First-principles data

PtTiGeSi (space group Pmn2₁, #31)
functional: optB86b-vdW
cell volume (8 atoms): 129.1 Å³

CeAg2Sc2S6 (space group C2/m)
functional: r²SCAN
cell volume V: 487.3 Å³
number of formula units Z: 2
volume per atom: 22.15 Å³

rocksalt CrN
functional: GGA-PBE
remark: not the ground state; doubtful
volume of the conventional unit cell: 71.89 Å³
number of atoms in the cell: 8

RbZn4P2As (space group P4/mmm)
functional: MS1
volume of the unit cell (8 atoms): 171.6 Å³

Sc₂Al₃InN₆ (space group Cm, #8)
functional: vdW-DF-cx
conventional cell volume: 246.4 Å³
number of atoms in the cell: 24
volume per atom: 10.27 Å³

Rb2MnHgCl6 (space group R-3)
functional: r²SCAN
remark: not the ground state
volume of the unit cell (hexagonal axes, 30 atoms): 819.5 Å³
volume per atom: 27.32 Å³

CsCuTeS₃ (space group P2₁3, #198)
functional: r²SCAN+rVV10
cell volume V (Z = 4): 746.9 Å³

CuFeCl₄ (space group P-42c, #112)
functional: GGA-PBE
volume of the unit cell (Z = 2): 326.4 Å³
volume per atom: 27.20 Å³

M'-LuTaO₄ (space group P2/c, #13)
functional: GGA-PBEsol
cell volume (Z = 2): 140.9 Å³
volume per atom: 11.74 Å³

TiSiSe3 (space group P-1)
functional: r²SCAN+rVV10
unit cell volume (Z = 2): 226.2 Å³

Sr₄Ni₄Sn₂Si₅Ge (space group Cm, #8)
functional: SevenNet-0 (machine-learned potential)
cell volume V: 648.6 Å³
number of formula units Z: 2

Rh₂AgIn₃ (space group P4/mmm, #123)
functional: SOGGA11
cell volume V: 112.0 Å³
number of atoms in the cell: 6